r2SCAN meta-GGA gives Y2Sc2CSb2 [I4/mmm, No. 139] a ratio of absorption cross-section to particle volume for a small sphere suspended in water at wavelengths of 400 to 700 nm of 12 μm²/μm³ and a ratio of absorption cross-section to particle volume for a small sphere suspended in water at wavelengths of 700 to 1350 nm of 9.5 μm²/μm³.

r2SCAN meta-GGA predicts that SrMgZnGa2 [I-4m2] has a ratio of absorption cross-section to particle volume for a small sphere suspended in water at wavelengths of 400 to 700 nm of 17 μm²/μm³ and a ratio of absorption cross-section to particle volume for a small sphere suspended in water at wavelengths of 700 to 1350 nm of 8.3 μm²/μm³.

r2SCAN meta-GGA gives BaRh4As2 [P42/mnm] a ratio of absorption cross-section to particle volume for a small sphere suspended in water at wavelengths of 400 to 700 nm of 18 μm²/μm³ and a ratio of absorption cross-section to particle volume for a small sphere suspended in water at wavelengths of 700 to 1350 nm of 3.7 μm²/μm³.

r2SCAN meta-GGA gives Pt2MnSi [Cmcm] a ratio of absorption cross-section to particle volume for a small sphere suspended in water at wavelengths of 400 to 700 nm of 13 μm²/μm³ and a ratio of absorption cross-section to particle volume for a small sphere suspended in water at wavelengths of 700 to 1350 nm of 6.3 μm²/μm³.